Simulation summary

PBEsol+DMFT gives Nb3 Ta2 V1 (R-3m, #166) a γ$_{el}$ of 15.234 mJ/(mol K²).
PBEsol+DMFT predicts that Co3Ni (P63/mmc) (-0.8% uniaxial strain along [1-100]) has a γ$_{el}$ of 83.36 mJ/(mol K²).
PBEsol+DMFT predicts that NbIrCo (Cmcm) has a γ$_{el}$ of 6.648 mJ/(mol K²).
PBEsol+DMFT gives Ga1 Ni1 Pt2 (P4/mmm, #123) a γ$_{el}$ of 17.652 mJ/(mol K²).
PBEsol+DMFT predicts that Fe2 Ni1 Ru6 Sc3 (R-3m, #166) (cell parameters taken from Sc$_{3}$Fe$_{2}$Co$_{6}$Ni) has a γ$_{el}$ of 54.62 mJ/(mol K²).
PBEsol+DMFT predicts that WV3C4 (Amm2) has a γ$_{el}$ of 18.920 mJ/(mol K²).
PBEsol+DMFT gives Al1 Ga2 Ti1 (I4/mmm, #139) a γ$_{el}$ of 4.044 mJ/(mol K²).
PBEsol+DMFT predicts that Co5 Ir1 Sc6 (Cmmm, #65) (under uniaxial strain of +1.5% in the [001] direction) has a γ$_{el}$ of 19.27 mJ/(mol K²).
PBEsol+DMFT predicts that Al1 Co1 Cu1 (P3m1, #156) has a γ$_{el}$ of 22.926 mJ/(mol K²).
PBEsol+DMFT predicts that Ni2 Ru5 Sn4 (P3m1, #156) has a γ$_{el}$ of 49.83 mJ/(mol K²).
PBEsol+DMFT gives Nb1 Pt3 (Pm-3m, #221) a γ$_{el}$ of 17.748 mJ/(mol K²).
PBEsol+DMFT predicts that Hf1 O1 Sn2 Ti5 (Cm, #8) has a γ$_{el}$ of 27.972 mJ/(mol K²).
PBEsol+DMFT predicts that the Mo1 Si2 Ta3(110) surface (Fmm2, #42) (film 4.3 angstroms in thickness) has a γ$_{el}$ of 9.324 mJ/(mol K²).
PBEsol+DMFT gives Ir2 Rh1 (P-3m1, #164) a γ$_{el}$ of 7.179 mJ/(mol K²).
PBEsol+DMFT gives Co7Al2 (P-3m1) a γ$_{el}$ of 227.88 mJ/(mol K²).
PBEsol+DMFT gives Mo1 Ta2 W4 (R-3m, #166) (under uniaxial strain of -0.8% in the [0001] direction) a γ$_{el}$ of 6.797 mJ/(mol K²).